{"formula": "tetragonal GeHf2SiSb2", "sg": "P-4m2, tetragonal", "xc": "PBEsol", "volume of the conventional unit cell [Å³]": 118.7, "number of formula units Z": 1}